[DFT (PBEsol)] RuCoCuAl (P4mm), [001], [110] shear strain component = +6.75%: magnetic moment = 0.40 μB per atom
[GW (G₀W₀@PBEsol)] Ba3Sr3S2Se4 (C2): calculated band gap = 3.24 eV
[DFT (r2SCAN)] BaRhPt2Ga4 (R-3m): electrons per atom (filled shells, Ga 4s) = 1.2, band centre from the Fermi level (filled shells, Ga 4s) = -6.78 eV, electrons per atom (filled shells, Ga 4p) = 2.2, band centre from the Fermi level (filled shells, Ga 4p) = -3.75 eV
[SCAN] NbTaV2C4 (C2/m) (remark: doubtful: it includes the strain energy of another functional's geometry): formation energy = -0.56 eV per atom
[DFT (r2SCAN)] Ca2Rh12Si7 (P-3): states at the Fermi level per eV per atom of its element (Ca 3d) = 0.22, states at the Fermi level per eV per atom of its element (Rh 4d) = 0.46, states at the Fermi level per eV per atom of its element (Si 3p) = 0.27
[DFT (r2SCAN)] SrZnIn (C2/m): bulk modulus = 41 GPa
[DFT (r2SCAN)] TaV2Al4 (I4/mmm): magnetic moment = 0.00 μB per atom
[DFT (r2SCAN)] Sr3Ti2O6 (I4/mmm): volume = 13.9 Å³ per atom
[DFT (r2SCAN)] Zr2Fe3Co (R-3m): reflectance (450 nm) = 51 %, reflectance (550 nm) = 57 %, reflectance (633 nm) = 58 %, reflectance (650 nm) = 59 %
[DFT (r2SCAN)] Na2SrHfS4 (P2/m): energy above hull = 76 meV/atom, cohesive energy = 4.60 eV/atom, density = 4.02 g/cm³, formation energy with spin-orbit coupling = -1.829 eV/atom
[DFT (r2SCAN)] IrPdB (Fdd2): rms displacement along one axis at 298 K (Ir) = 0.061 Å, rms displacement along one axis at 298 K (Pd) = 0.081 Å, rms displacement along one axis at 298 K (B) = 0.084 Å
[PET-MAD-S 1.6 (machine-learned potential)] W6MoSn (Pm-3): shear modulus (Hill average) = 101.0 GPa, Young's modulus (Hill average) = 263.2 GPa, elastic constant C11 = 430.3 GPa, elastic constant C12 = 118.3 GPa, elastic constant C44 = 75.00 GPa, Poisson's ratio (Hill average) = 0.303
[DFT (r2SCAN)] Ca2CdN2 (I4/mmm): field gradient Vzz (N) = 5.65 ×10²¹ V/m², field gradient's asymmetry (N) = 0.00, quadrupole coupling size (N) = 2.79 MHz, highest NQR line (N) = 2.09 MHz
[r²SCAN+U+rVV10] CoCrCl6 (C2): hole mass (at 2° from the normal to the ab plane) = 4.0 m_e, hole mass (along b) = 4.9 m_e, hole mass (at 2° from a) = 15 m_e
[DFT (r2SCAN)] LaRu2B2 (Fddd): mean interband ε2 from 800 to 2500 nm = 26
[r²SCAN+U shifted to the HSE06 gap] RbLaMnWO6 (P21): refractive index at long wavelengths = 2.14, electronic permittivity = 4.57, refractive index at 589 nm = 2.21, birefringence at long wavelengths = 0.051, birefringence at 589 nm = 0.068, Abbe number = 20
[DFT (r2SCAN)] Hf2PtCu (P21/m): bulk modulus = 163 GPa
[DFT (r2SCAN)] SrMg3SnN4 (Cm): bulk modulus = 106 GPa
[DFT (r2SCAN)] AgBS2 (P21): distance to the next valence band = 0.00 eV
[r²SCAN+rVV10] Fm-3m ThN(100) on Pm-3m Mg3NF3(100): shortest distance across = 2.30 Å, interface dipole = 0.70 eV
[hybrid DFT (HSE06)] molybdenite (MoS2) (P63/mmc), substitutional potassium on the molybdenum site (KMo): zero phonon line (electron capture at charge -1) = 0.75 eV, relaxation energy (electron capture at charge -1) = 0.19 eV, mean phonon energy (electron capture at charge -1) = 22 meV, lower bound on the Huang Rhys factor (electron capture at charge -1) = 8.9, classical barrier to nonradiative capture (electron capture at charge -1) = 0.41 eV, emission peak if radiative (electron capture at charge -1) = 0.56 eV
[MACE-MPA-0 (machine-learned potential)] Sb3GaN4 (P3m1): lowest optical phonon at the zone centre (negative if imaginary) = 35.37 cm⁻¹
[DFT (r2SCAN)] amorphous Si57Mg43 oxynitride with 39% N (remark: a learned potential made the glass): static dielectric constant = 8.54
[DFT-LDA] Ni2Ga2Al (P-3m1): volume = 13.0 Å³ per atom
[DFT (r2SCAN)] SrCuAs2O7 (P21/c), neutral missing oxygen atom (VO), 4e site (0.1, 0.16, 0.89), under O-rich conditions: formation energy = 1.96 eV
[DFT (r2SCAN)] ordered CaSn2Se1.5S1.5 (P2/m), superlattice with 1/1 periodicity: formation energy = -1.02 eV per atom
[DFT (r2SCAN)] Gd5Pt3 (P63/mcm) (remark: has imaginary modes): most imaginary phonon frequency = -47 cm-1, highest phonon frequency = 156 cm-1
[DFT (r2SCAN)] SrCa3Ir (C2/m): elastic constant (C44) = 15.2 GPa, elastic constant (C55) = 15.4 GPa, elastic constant (C66) = 16.3 GPa, elastic constant (C15) = 4.9 GPa, elastic constant (C25) = -1.4 GPa, elastic constant (C35) = 5.4 GPa
[DFT (PBEsol)] EuCuSb (P63/mmc): electron phonon coupling lambda (carriers by spin, minority) = 0.016, transport electron phonon coupling (carriers by spin, minority) = 0.016
[hybrid DFT (HSE06)] ZnInAl4As5Te (Pc): calculated least direct gap = 2.10 eV
[r²SCAN+rVV10] C17H11Cl2CuN3 (P-1): electrons per atom (filled shells, H 1s) = 0.7, band centre from the valence band top (filled shells, H 1s) = -6.24 eV, electrons per atom (filled shells, Cl 3p) = 5.7, band centre from the valence band top (filled shells, Cl 3p) = -1.32 eV
[DFT (r2SCAN)] Mg3Au4 (I4/mmm): plasma frequency = 7.54 eV, rms Fermi velocity = 12.1 ×10⁵ m/s, resistivity times mean free path = 10.9 ×10⁻¹⁶ Ω m², lowest plasma frequency = 7.35 eV, highest plasma frequency = 7.64 eV, resistivity times mean free path along best axis = 10.4 ×10⁻¹⁶ Ω m²